First-principles data

ordered ZnS0.5Se0.25Te0.25 (Amm2) was studied in MS-PBEl, where its calculated E_gap equals 1.12 eV.

Within hybrid DFT (HSE06), a (010)-oriented surface of ordered In0.5Ga0.5Sb (Pmc2_1) (thickness t = 7.7 Å) is found to have a calculated E_gap of 1.03 eV. In experiments on bulk In0.5Ga0.5Sb (alloy, F-43m), the band gap is 0.34 eV.

C2H6P2S6 (P2_1/c) was studied in hybrid DFT (HSE06), where its calculated E_gap equals 2.99 eV.

Ac2AsTe (Pmmn) was studied in hybrid DFT (HSE06), where its calculated E_gap equals 0.00 eV.

C21H13ClO (P-1) was studied in hybrid DFT (HSE06), where its calculated E_gap equals 2.62 eV.

Within hybrid DFT (HSE06), LaMg2As2 (P-3m1) is found to have a calculated E_gap of 0.00 eV.

Pb3Si2 (R-3m) (keeping the Sn3Si2 lattice) was studied in hybrid DFT (HSE06), where its calculated E_gap equals 0.00 eV.

Within r2SCAN+U, FeCu2Ba2F11 (P3_2) is found to have a calculated E_gap of 1.78 eV.

C4H9Cl2F3O3PTeSb (P2_1/c) was studied in HSE06+D3(BJ), where its calculated E_gap equals 3.70 eV.

Within DFT (r2SCAN), Li6CuF8 (I4/mmm) is found to have a calculated E_gap of 0.95 eV.

Within DFT (r2SCAN), Y2LaNC2 (P-3m1) ((0001)-plane biaxial strain: -1%) is found to have a calculated E_gap of 0.00 eV.

La4CoPdN4 (Cmmm) was studied in DFT (r2SCAN), where its calculated E_gap equals 0.00 eV.

Within DFT (PBEsol), a film, in (10-10) orientation, of In3Ir2Sc3 (film thickness ~13 Å, plane indexed on the ordered lattice, Mg replacing the outermost Sc atoms) is found to have a calculated E_gap of 0.00 eV.

Fe3Ge (Fm-3m) was studied in r2SCAN+SOC, where its calculated E_gap equals 0.00 eV.

Na4OBr2 (I4/mmm) was studied in hybrid DFT (HSE06), where its calculated E_gap equals 3.51 eV.

Within r2SCANh, C6H6In2F2Se4 (P-1) (under 1 GPa pressure) is found to have a calculated E_gap of 3.69 eV.

Within DFT (r2SCAN), InLa3Cd2 (P4/mmm) is found to have a calculated E_gap of 0.00 eV.

TiMo (Pm-3m) was studied in revTPSS, where its calculated E_gap equals 0.00 eV.

Within hybrid DFT (HSE06), Mg2SiO4 (Fd-3m) ((001)-plane biaxial strain: -2.4%) is found to have a calculated E_gap of 7.28 eV. When unstrained Mg2SiO4 (forsterite, Pnma) is measured, the band gap is 8.7 eV (300 K, normal-incidence specular reflectance).

RuGe2 (I4/mcm) was studied in DFT (PBEsol), where its calculated E_gap equals 0.00 eV.

Within DFT (PBEsol), SnPbTe2 (P-1) (ordered, space group P-1) is found to have a calculated E_gap of 0.00 eV.

Na2SiS3 (Cmc2_1) was studied in SCAN0, where its calculated E_gap equals 5.12 eV.

Within hybrid DFT (HSE06), a substitutionally disordered alloy of W0.95Pt0.05Se2 (P6_3/mmc) is found to have a calculated E_gap of 0.63 eV.

ordered In0.8Ga0.2P0.6As0.4 (Cm) was studied in DFT (r2SCAN), where its calculated E_gap equals 0.79 eV.